Pd3IrSe8 (R-3m, #166) by r2SCAN+rVV10 -> calculated SOC-corrected band gap 0.00 eV
Ag2GeSbTe4 (P2/m, #10) by r2SCAN+rVV10 -> calculated SOC-corrected band gap 0.00 eV
Sc8Te (I4/mmm, #139) by r²SCAN -> calculated SOC-corrected band gap 0.00 eV
Cu4Au5In (P4/mmm, #123) by r²SCAN -> calculated SOC-corrected band gap 0.00 eV
Am3N2 (P-3m1) by r2SCAN+rVV10 -> calculated SOC-corrected band gap 0.00 eV
NaTl2CuF8 (P-1, #2) by r²SCAN -> calculated SOC-corrected band gap 0.00 eV
FePd6Au5 (Cmmm) by r²SCAN -> calculated SOC-corrected band gap 0.00 eV
WCo2Rh (Ama2, #40) by r²SCAN -> calculated SOC-corrected band gap 0.00 eV
Ac2Al3Si (Pmm2, #25) by r²SCAN -> calculated SOC-corrected band gap 0.00 eV
Y2Pd3AgSn4 (P-4m2, #115) by r²SCAN -> calculated SOC-corrected band gap 0.00 eV
AuGa4Se7 (Pmn21) by HSE -> calculated SOC-corrected band gap 0.00 eV
Sc5Co2Sn (I4/mcm, #140) by r²SCAN -> calculated SOC-corrected band gap 0.00 eV
CaxMg1−xO (x = 0.369) (Fm-3m, #225), random-alloy phase by HSE -> calculated SOC-corrected band gap 5.88 eV, calculated bandgap bowing coefficient b 2.44 eV
Ba2Ag3AuSn4 (P-4m2) by r²SCAN -> calculated SOC-corrected band gap 0.00 eV
La2PdPtAu (P21/m, #11) by r²SCAN -> calculated SOC-corrected band gap 0.00 eV
SrAt3 (P21/m, #11) by HSE -> calculated SOC-corrected band gap 0.00 eV
Sn5As4Se (C2/m, #12) by HSE -> calculated SOC-corrected band gap 0.00 eV
Cu3Au2Be2 (C2/m) by r²SCAN -> calculated SOC-corrected band gap 0.00 eV
Y3Au7Ge4 (C2/m, #12) by r²SCAN -> calculated SOC-corrected band gap 0.00 eV
CuInxGa1−xSe2 (x = 0.25) (I-42d, #122), random-alloy phase by HSE -> calculated SOC-corrected band gap 1.15 eV, calculated bandgap bowing coefficient b 0.13 eV [measured: undoped CuIn0.25Ga0.75Se2 (alloy, chalcopyrite, I-42d): band gap 1.46 eV]
HfNb2Sb (Cmcm) by r²SCAN -> calculated SOC-corrected band gap 0.00 eV
Gd2Ir3Al9 (Cmcm, #63) by r²SCAN -> calculated SOC-corrected band gap 0.00 eV
SrCu2Sb2O4Se2 (I4/mmm, #139) by HSE -> calculated SOC-corrected band gap 0.00 eV
CuAlxGa1−xS2 (x = 0.75) (I-42d, #122), random-alloy phase by HSE -> calculated SOC-corrected band gap 2.79 eV, calculated bandgap bowing coefficient b 0.56 eV
SmPt2Ge2 (P4/nmm, #129) by r²SCAN (remark: 4f levels left out) -> calculated SOC-corrected band gap 0.00 eV
Au3SnSb3 (P-1, #2) by r2SCAN+rVV10 -> calculated SOC-corrected band gap 0.00 eV
HfMn4Ge6 (Fmm2, #42) by r²SCAN -> calculated SOC-corrected band gap 0.00 eV
WxMo1−xS2 (x = 0.881) (P63/mmc, #194), random-alloy phase by HSE -> calculated SOC-corrected band gap 1.52 eV, lowest direct bandgap Eg^dir at the computed k-points 2.31 eV, calculated bandgap bowing coefficient b 0.04 eV
TiZn16Ge7Si8As32 (P-4, #81) by r2SCANh -> calculated SOC-corrected band gap 1.42 eV, D_calc 4.99 g/cm3, energy relative to competing phases 14 meV per atom
CeRuSn (C2/m, #12) by r²SCAN -> calculated SOC-corrected band gap 0.00 eV
K4La3BiO8 (R-3m, #166) by HSE -> calculated SOC-corrected band gap 3.82 eV
Sb4Te3 (R-3m, #166) by HSE -> calculated SOC-corrected band gap 0.00 eV